Computed values

VO(OH)2 (space group C2/c), at 300 K
functional: r2SCAN+U+rVV10
lattice thermal conductivity along the a axis within a single 100 nm grain: 9.5 W/m·K
phonon thermal conductivity in the b direction inside one 100 nm grain: 14 W/m·K
grain-interior phonon thermal conductivity parallel to c at 100 nm grain size: 17 W/m·K

YSb$_3$O$_9$ (space group P2$_1$/m), calculated at 600 K
functional: r2SCAN
lattice thermal conductivity along the a axis within a single 100 nm grain: 4.1 W/m·K
phonon thermal conductivity in the b direction inside one 100 nm grain: 5.7 W/m·K
grain-interior phonon thermal conductivity parallel to c at 100 nm grain size: 3.8 W/m·K

CdMgS$_2$ (space group I$\bar{4}$2d), calculated at 300 K
functional: r2SCAN
lattice thermal conductivity along the a axis within a single 100 nm grain: 3.2 W/m·K
phonon thermal conductivity in the b direction inside one 100 nm grain: 3.2 W/m·K
grain-interior phonon thermal conductivity parallel to c at 100 nm grain size: 3.3 W/m·K

Sr2MnAs2 (space group Ibam), at 600 K
functional: r2SCAN+rVV10
lattice thermal conductivity along the a axis within a single 100 nm grain: 1.1 W/m·K
phonon thermal conductivity in the b direction inside one 100 nm grain: 0.93 W/m·K
grain-interior phonon thermal conductivity parallel to c at 100 nm grain size: 1.6 W/m·K

Hf$_3$Ba$_2$O$_8$ (space group C2/m), calculated at 300 K
functional: r2SCAN
lattice thermal conductivity along the a axis within a single 100 nm grain: 2.5 W/m·K
phonon thermal conductivity in the b direction inside one 100 nm grain: 3.6 W/m·K
grain-interior phonon thermal conductivity parallel to c at 100 nm grain size: 4.2 W/m·K

RhF3 (space group R-3c), at 300 K
functional: r2SCAN
lattice thermal conductivity along the a axis within a single 100 nm grain: 13 W/m·K
phonon thermal conductivity in the b direction inside one 100 nm grain: 13 W/m·K
grain-interior phonon thermal conductivity parallel to c at 100 nm grain size: 20 W/m·K

Cr$_3$GaZn$_2$Se$_8$ (space group R$\bar{3}$m), calculated at 300 K
functional: r2SCAN
lattice thermal conductivity along the a axis within a single 100 nm grain: 3.7 W/m·K
phonon thermal conductivity in the b direction inside one 100 nm grain: 3.7 W/m·K
grain-interior phonon thermal conductivity parallel to c at 100 nm grain size: 3.5 W/m·K

alpha-VTeO$_4$ (space group P2$_1$/c), calculated at 300 K
functional: r2SCAN+U+rVV10
lattice thermal conductivity along the a axis within a single 100 nm grain: 2.7 W/m·K
phonon thermal conductivity in the b direction inside one 100 nm grain: 2.7 W/m·K
grain-interior phonon thermal conductivity parallel to c at 100 nm grain size: 6.1 W/m·K

Sc4N2Se3 (space group C2/m), at 600 K
functional: r2SCAN
lattice thermal conductivity along the a axis within a single 100 nm grain: 1.7 W/m·K
phonon thermal conductivity in the b direction inside one 100 nm grain: 2.9 W/m·K
grain-interior phonon thermal conductivity parallel to c at 100 nm grain size: 1.9 W/m·K

AgAuF4 (space group I4/mcm), at 300 K
functional: r2SCAN
lattice thermal conductivity along the a axis within a single 100 nm grain: 1.1 W/m·K
phonon thermal conductivity in the b direction inside one 100 nm grain: 1.1 W/m·K
grain-interior phonon thermal conductivity parallel to c at 100 nm grain size: 1.2 W/m·K

Sn$_2$Ca$_6$Ge (space group P$\bar{6}$2m), calculated at 600 K
functional: r2SCAN
lattice thermal conductivity along the a axis within a single 100 nm grain: 0.64 W/m·K
phonon thermal conductivity in the b direction inside one 100 nm grain: 0.64 W/m·K
grain-interior phonon thermal conductivity parallel to c at 100 nm grain size: 0.69 W/m·K

CrZnO$_4$ (space group Cmcm), calculated at 600 K
functional: r2SCAN
lattice thermal conductivity along the a axis within a single 100 nm grain: 2.8 W/m·K
phonon thermal conductivity in the b direction inside one 100 nm grain: 1.9 W/m·K
grain-interior phonon thermal conductivity parallel to c at 100 nm grain size: 1.8 W/m·K